Compound	Space group	System	Method	Result
(010)-oriented orthorhombic YCo₂Si surface	Cmcm, #63	Si-terminated, with 2 Co beneath and, on the other side, Y-terminated, with Co beneath	r²SCAN	average surface energy of the two slab faces 1.88 J m⁻²; tensile surface stress averaged over both faces and all in-plane directions 0.7 N/m
monoclinic Ba₁₂GaSi₃S₂₀	Pm, #6	-	r2SCAN+rVV10	gallium electric field gradient (Vzz) -3.53 ×10²¹ V/m²; η of the EFG at Ga 0.70; absolute value of eQV_zz/h at the gallium nucleus 14.6 MHz; highest Ga NQR frequency 7.87 MHz
CuScSnS3	Pnma	-	r²SCAN	absolute value of eQV_zz/h at the scandium nucleus 3.81 MHz; highest Sc NQR frequency 0.763 MHz; tin electric field gradient (Vzz) -12.8 ×10²¹ V/m²; η of the EFG at Sn 0.86
orthorhombic CdSnAsP	I2₁2₁2₁, #24	CB electrons	HSE06 + SOC	thermoelectric power (TEP) at 300 K with doping of 1e+18 per cubic centimetre -149 μV K⁻¹; thermoelectric power (TEP) at 300 K with doping of 1e+19 per cubic centimetre -46 μV K⁻¹